First-principles data

CaTe3O8 (No. 15), neutral Te monovacancy, site 8f at 0.22 0.09 0.86, Te-rich by r²SCAN → net magnetic moment change Δμ 0.0 Bohr magnetons
Sn2CaO5 (No. 2), neutral Sn monovacancy, site 2i at 0.37 0.74 0.76, Sn-rich by r²SCAN → net magnetic moment change Δμ 0.0 Bohr magnetons